PET-OMAD-S (machine-learned potential) gives Na4HF3 [Pm-3m] an average linear thermal expansion coefficient at 300 K of 40.07 ppm/K, a mean Gruneisen parameter ⟨γ⟩ (300 K) of 1.695, a heat capacity at 300 K under constant pressure of 178.80 J/(mol K) and a standard entropy at 298.15 K of 194.48 J/(mol K). PET-MAD, by thermodynamic integration predicts that MgCuGe [P4/nmm] has a melting point predicted by a universal machine-learning interatomic potential of 934 K, a melting enthalpy ΔH_m from a foundation-model potential of 49.2 kJ/mol and a ΔV/V on melting (uMLIP) of 4.9 %. PBEsol gives LiZnP [F-43m] a lowest zone-center optical phonon frequency (negative if imaginary) of 236.1 1/cm, an average linear thermal expansion coefficient at 300 K of 14.98 ppm/K, a mean Gruneisen parameter ⟨γ⟩ (300 K) of 1.345, a heat capacity at 300 K under constant pressure of 66.12 J/(mol K) and a standard entropy at 298.15 K of 73.44 J/(mol K). PBEsol, harmonic, at constant volume predicts that CdSc₃O [Pm3̄m] (element: Cd) has a harmonic C_v(298 K) from PBEsol of 110.5 J/(mol K). PET-OMAD, quasi-harmonic to first order, at constant pressure, on a structure that the potential relaxed and DFT didn't gives SnHgCa [P6̄2m] a heat capacity at constant pressure at 300 K by a learned potential of 77.1 J/(mol K). PET-OMAD, quasi-harmonic to first order, at constant pressure (on a structure that the potential relaxed and DFT didn't) gives NbOs3 [P63/mmc] a heat capacity at constant pressure at 300 K by a learned potential of 97.6 J/(mol K). PBEsol predicts that divanadium carbide (V2C) [P3̄m1] has a standard entropy at 298.15 K of 48.21 J/(mol K). Experimentally, V2C (phase not stated) has a standard entropy of 51 J/(mol K) (298 K). PBE predicts that lithium oxide (Li2O) [Fm3̄m] has a lowest zone-center optical phonon frequency (negative if imaginary) of 424.7 1/cm, an average linear thermal expansion coefficient at 300 K of 21.58 ppm/K, a mean Gruneisen parameter ⟨γ⟩ (300 K) of 1.441, a heat capacity at 300 K under constant pressure of 54.87 J/(mol K) and a standard entropy at 298.15 K of 38.49 J/(mol K). In experiments on it, the linear thermal expansion coefficient is 33.6 10⁻⁶/K (298 to 1273 K), the heat capacity is 54.1 J/(mol K) (298 K) and the standard entropy is 37.57 J/(mol K) (298 K). PET-OMAD-S (machine-learned potential) gives niobium (Nb) [Im3̄m] an average linear thermal expansion coefficient at 300 K of 8.370 ppm/K, a mean Gruneisen parameter ⟨γ⟩ (300 K) of 1.629, a heat capacity at 300 K under constant pressure of 24.31 J/(mol K) and a standard entropy at 298.15 K of 37.39 J/(mol K). Experiment gives Nb (Im-3m) a linear thermal expansion coefficient of 7.2 10⁻⁶/K (bcc, 273 to 373 K), a Grüneisen parameter of 1.7, a heat capacity of 25.3 J/(mol K) (bcc, 298 K) and a standard entropy of 36.5 J/(mol K) (bcc, 298 K, uncertain). r2SCAN+rVV10, harmonic, at constant volume predicts that cubic lithium zinc antimonide (LiZnSb) has a molar heat capacity at constant volume at 298 K (harmonic, r²SCAN) of 69.3 J/(mol K). PBEsol, harmonic gives CdKP [P6̄m2] (element: K) a ratio of upper to lower edge frequency of the lowest phonon band gap (PBEsol, 1 if no gap) of 1.77, a ZPE (PBEsol) of 25.9 meV per atom, a vibrational entropy at 298 K (PBEsol) of 121.2 J/(mol K), a normalized first moment of the K partial phonon DOS (PBEsol) of 100 1/cm, a K-sublattice mean force constant with the PBEsol functional of 24 N/m and a K RMS thermal displacement per Cartesian direction at 0 K from PBEsol of 0.068 Å. PBEsol, quasi-harmonic to first order, at constant pressure predicts that Ti2CS [P63/mmc] has a PBEsol specific heat at constant pressure at 300 K of 78.4 J/(mol K).